{"formula": "Fe₅In", "sg": "P-3m1", "xc": "r2SCAN", "volume of the conventional unit cell [Å³]": 79.06, "number of formula units Z": 1, "volume per atom [Å³]": 13.18}
{"formula": "C15 TaCo₂", "xc": "PET-OMat-S (machine-learned potential)", "volume of the conventional unit cell [Å³]": 303.1, "number of formula units Z": 8}
{"formula": "LiLa₂AuO₂S₂", "sg": "P-4m2", "xc": "PBEsol", "volume of the conventional unit cell (8 atoms) [Å³]": 138.9}
{"formula": "As3P", "sg": "Cmcm", "xc": "r2SCAN", "volume of the conventional unit cell [Å³]": 334.4, "number of atoms in the cell": 16}
{"formula": "GeC", "sg": "Cm", "xc": "PBE", "volume of the conventional unit cell [Å³]": 249.8, "number of formula units Z": 10}
{"formula": "BaAg8S5", "sg": "P21/m", "xc": "r2SCAN", "volume of the conventional unit cell (56 atoms) [Å³]": 1172, "volume per atom [Å³]": 20.92}
{"formula": "LaYCu2", "sg": "P4/mmm", "xc": "optPBE-vdW", "volume of the conventional unit cell [Å³]": 91.59, "number of formula units Z": 1}
{"formula": "Tl₂BiP₂S₇", "sg": "C2/c", "xc": "MS2", "volume of the conventional unit cell (Z = 8) [Å³]": 2537}
{"formula": "Cu₂FeO₄", "sg": "I4₁/amd", "xc": "r2SCAN+U", "volume of the conventional unit cell (28 atoms) [Å³]": 307.2}
{"formula": "ordered Ge₁.₅Si₁.₅N₄", "sg": "R3", "xc": "PBEsol", "volume of the conventional unit cell (hexagonal axes) [Å³]": 438.5, "number of atoms in the cell": 42}
{"formula": "CoNi₂In₄", "sg": "R-3m", "xc": "MACE-MPA-0 (machine-learned potential)", "volume of the conventional unit cell (hexagonal axes) [Å³]": 400.2, "number of atoms in the cell": 21}
{"formula": "ScNi2", "sg": "Fd-3m", "xc": "PBEsol", "volume of the conventional unit cell [Å³]": 316.0, "number of atoms in the cell": 24, "volume per atom [Å³]": 13.17}